Computed values

Calculations on Tl2PdSe2 (space group Pbam) with r2SCAN + spin-orbit coupling (remark: The undoped crystal's own electrons and holes change the coefficient by 10 μV/K or more up to 10²⁰ per cm³ at 300 K, up to 10²⁰ at 600 K and up to 10²¹ at 900 K, and the second set's often at heavier doping and lower temperature too. Those values, of which some even have their sign reversed, hang on the overlap, and on giving electrons and holes the same relaxation time. r2SCAN can close a real gap. HSE06 gives these bands a gap of 0.11 eV) yield a relaxation-time-normalized electrical conductivity of the undoped crystal parallel to the a axis at 300 K of 11 ×10¹⁸ per Ω m s, a relaxation-time-normalized electrical conductivity of the undoped crystal parallel to the a axis at 600 K of 16 ×10¹⁸ per Ω m s, a relaxation-time-normalized electrical conductivity of the undoped crystal parallel to the a axis at 900 K of 23 ×10¹⁸ per Ω m s, a ratio of b-axis electrical conductivity to relaxation time at 300 K without doping of 23 ×10¹⁸ per Ω m s, a ratio of b-axis electrical conductivity to relaxation time at 600 K without doping of 30 ×10¹⁸ per Ω m s and a ratio of b-axis electrical conductivity to relaxation time at 900 K without doping of 38 ×10¹⁸ per Ω m s. Calculations on Cd5SeS4 (space group No. 160) with r2SCAN + spin-orbit coupling yield a σ/τ (undoped, 600 K) of 6.9e-05 ×10¹⁸ per Ω m s and a σ/τ (undoped, 900 K) of 0.0044 ×10¹⁸ per Ω m s. Calculations on Hf3N4 (space group No. 12) with HSE06 + spin-orbit coupling yield an intrinsic σ/τ along the most conductive axis at 900 K of 0.00017 ×10¹⁸ per Ω m s, an undoped electrical conductivity over relaxation time along the second principal axis at 900 K of 9.5e-05 ×10¹⁸ per Ω m s and an undoped σ/τ along the least conducting axis at 900 K of 4.1e-05 ×10¹⁸ per Ω m s. Calculations on Sr6SbP3 (space group No. 11) with HSE06 + spin-orbit coupling yield an intrinsic σ/τ along the most conductive axis at 900 K of 0.0059 ×10¹⁸ per Ω m s, an undoped electrical conductivity over relaxation time along the second principal axis at 900 K of 0.0013 ×10¹⁸ per Ω m s and an undoped σ/τ along the least conducting axis at 900 K of 0.00089 ×10¹⁸ per Ω m s.